Computed values

Q: What does r²SCAN+rVV10 give for amorphous Hf35Mg30Al26Ti9 oxide (remark: a learned potential made the glass)?
A: The dens. is 5.900 g/cm³, the Young's modulus of elasticity is 139.731 GPa, the cation coordination number (mean) is 5.372, the average bond length is 2.002 Å and the formation energy E<sub>f</sub> is -3.364 eV atom⁻¹.

Task: estimate the r²SCAN result for a (100)-oriented surface of HoSe<sub>2</sub> (P4/nmm) (HoSe<sub>2</sub> termination above HoSe<sub>2</sub>).
Answer: workfunction 5.78 eV

Task: estimate the HSE06 result for Na2PbGeSe4 (Cm) (+1.5% biaxial strain in the (010) plane).
Answer: a-axis lattice constant 7.718 Å, b-axis lattice constant 10.15 Å, c-axis lattice parameter 6.358 Å, crystallographic density D<sub>x</sub> 5.149 g/cm³, ⟨d<sub>NN</sub>⟩ 2.583 Å and shortest Ge–neighbor distance in the first coordination shell 2.356 Å

Task: estimate the DD-RSH-CAM result for V<sub>C</sub> in C<sub>6</sub>H<sub>6</sub>NNaO<sub>3</sub>S (P2<sub>1</sub>/c) (site 4e at 0.42 0.5 0.81).
Answer: (1+/0) donor level above the valence band 0.78 eV and donor ionization energy (1+/0) 5.18 eV

Task: estimate the r²SCAN+rVV10 result for KNdGeS<sub>4</sub> (P2<sub>1</sub>) (at 300 K).
Answer: κ<sub>L</sub> 0.96 W/mK, isotopically pure lattice thermal conductivity 0.97 W/mK, lattice thermal conductivity including grain-boundary scattering (100 nm grains) 0.78 W/mK, phononic thermal diffusivity 0.65 mm²/s, constant-volume heat capacity 1.47 MJ/(m³ K) and anharmonic linewidth/frequency (heat-capacity-weighted, %) 3.2

Q: What does r²SCAN give for Ir<sub>3</sub>Si (I4/mcm)?
A: The resistivity at 300 K with current parallel to a is 88 μΩ·cm and the resistivity parallel to c at 300 K is 65 μΩ·cm.

Q: What does HSE06+D3(BJ) give for VZr<sub>2</sub>Se<sub>6</sub> (P-31m)?
A: The atomic volume is 22.2 Å3/atom.

Q: What does r²SCAN give for HfZrNi<sub>2</sub>Cu<sub>2</sub>Al<sub>2</sub> (P-4m2)?
A: The size of the Zr NMR quadrupolar coupling C<sub>Q</sub> is 1.64 MHz, the maximum zirconium nuclear quadrupole resonance (NQR) frequency is 0.493 MHz, the EFG tensor eigenvalue V<sub>zz</sub> for Ni is 0.11 ×10²¹ V/m², the (V<sub>xx</sub> − V<sub>yy</sub>)/V<sub>zz</sub> at the Ni site is 0.70, the size of the Ni NMR quadrupolar coupling C<sub>Q</sub> is 0.431 MHz and the maximum nickel nuclear quadrupole resonance (NQR) frequency is 0.233 MHz.

Task: estimate the r²SCAN result for Ce<sub>3</sub>O<sub>3</sub>S<sub>2</sub> (Pnma).
Answer: 5d orbital population per Ce atom (occupied states) 1.4, occupied Ce 5d band center relative to the Fermi level -4.29 eV, 4f orbital population per Ce atom (occupied states) 1.1, occupied Ce 4f band center relative to the Fermi level -1.09 eV, 2p orbital population per O atom (occupied states) 4.7 and occupied O 2p band center relative to the Fermi level -4.23 eV

Task: estimate the HSE06 result for Pt2Si (I4/mmm).
Answer: density of electronic states g(E) within roughly 0.2 eV on either side of the Fermi level 0.205 states/eV per atom and Fermi velocity averaged over the Fermi surface 12.60 10⁵ m/s

Q: What does r²SCAN give for CaRh<sub>2</sub>P<sub>2</sub> (P-3m1)?
A: The DOS at E<sub>F</sub> is 0.53 per eV per atom.

Task: estimate the r²SCAN result for YScMg<sub>6</sub> (P4/mmm).
Answer: 4d-projected local density of states at the Fermi level per eV per yttrium atom 1.07 and 3d-projected local density of states at the Fermi level per eV per scandium atom 1.20

Q: What does r²SCAN+U give for Sr<sub>2</sub>CoMnO<sub>6</sub> (I4/mmm)?
A: The 4d-projected local density of states at the Fermi level per eV per strontium atom is 0.038, the 3d-projected local density of states at the Fermi level per eV per cobalt atom is 0.45, the 3d-projected local density of states at the Fermi level per eV per manganese atom is 0.070 and the 2p-projected local density of states at the Fermi level per eV per oxygen atom is 0.67.

Task: estimate the HSE06 result for Cs2ScO6Cl (Fm-3m).
Answer: crystallographic density D<sub>x</sub> 5.605 g/cm³, ⟨d<sub>NN</sub>⟩ 2.003 Å, a-axis lattice constant 8.062 Å and average distance from the Cs site to its 3 nearest neighbors 2.867 Å

Q: What does r²SCAN+U give for Ba<sub>5</sub>Ti<sub>4</sub>MoO<sub>15</sub> (Cmmm)?
A: The net magnetic moment μ is 0.00 μ_B/atom.

Q: What does LDA (VWN) give for Ca<sub>2</sub>PtP (Amm2)?
A: The density of electronic states g(E) within roughly 0.2 eV on either side of the Fermi level is 0.602 states/eV per atom and the Fermi velocity averaged over the Fermi surface is 2.897 10⁵ m/s.

Q: What does the bands' velocities (r²SCAN, with PBEsol's spin-orbit correction) give for Ni<sub>2</sub>IrSn<sub>4</sub> (R-3m) (spin-orbit: if heavy)?
A: The unscreened free-carrier plasma energy (r2SCAN meta-GGA, any SOC correction included) is 5.47 eV.

Q: What does r²SCAN+rVV10 with HSE06 band edges give for 1L-MoS<sub>2</sub>/1L-HfSeS?
A: The CBO (MoS<sub>2</sub> − HfSeS) is 0.553 eV.

Task: estimate the r²SCAN result for In<sub>5</sub>C<sub>3</sub>N (P6<sub>3</sub>mc).
Answer: formation enthalpy 0.66 eV atom⁻¹

Task: estimate the r²SCAN result for CuAuSe2S2 (P21/m).
Answer: root-mean-square displacement of Cu along one axis at 298 K 0.121 Å, root-mean-square displacement of Au along one axis at 298 K 0.092 Å, root-mean-square displacement of Se along one axis at 298 K 0.103 Å and root-mean-square displacement of S along one axis at 298 K 0.103 Å

Q: What does r²SCAN give for the (001) surface of CrFe2Pd8 (C2/m) (11.6 Å film) (remark: not the ground state)?
A: The net magnetic moment μ is 1.13 μ_B/atom.

Task: estimate the vdW-DF-cx result for CoTiNi<sub>2</sub>N (P4/mmm) (remark: doubtful: it includes the strain energy of another functional's geometry).
Answer: formation enthalpy -0.26 eV atom⁻¹

Task: estimate the r²SCAN+rVV10 result for amorphous GeSeS (atomic ratio Ge:Se:S = 27:50:23) (remark: a learned potential made the glass).
Answer: average BEC of Ge 2.41 e, average BEC of S -1.24 e and average BEC of Se -0.72 e

Task: estimate the r²SCAN result for SrPaNbO<sub>6</sub> (P-31c).
Answer: size of the O NMR quadrupolar coupling C<sub>Q</sub> 0.544 MHz and maximum oxygen nuclear quadrupole resonance (NQR) frequency 0.149 MHz